DFT results

Ga2 Pd1 Se4 (space group P21/c, no. 14) | r2SCAN+rVV10 | enthalpy of formation: -0.59 eV/atom
In1 Pd1 Ti2 (space group P4/mmm, no. 123) | SevenNet-l3i5 (machine-learned potential) | enthalpy of formation: -0.33 eV/atom
Al4 Mn1 Pt2 (space group R-3m, no. 166) | SOGGA | enthalpy of formation: -0.75 eV/atom
Ir6 Sn1 Zn5 (space group Immm, no. 71) | r²SCAN | enthalpy of formation: -0.21 eV/atom